Calculated properties

| Crystal | Space group | Method | Result |
|---|---|---|---|
| Bi3ScO6 | P21/c | r²SCAN shifted to the HSE06 gap | refractive index n for 589 nm light polarised normal to (001) 2.53; nb(589 nm) 2.54; index of refraction along a at a wavelength of 589 nm 2.57 |
| MnAl2I4Br4 | C2/m | r²SCAN+U+rVV10 shifted to the HSE06 gap | principal refractive index at 589 nm (44° from a) 1.94; nb(589 nm) 2.00; n (λ = 589 nm, E at 39° to c) 2.03 |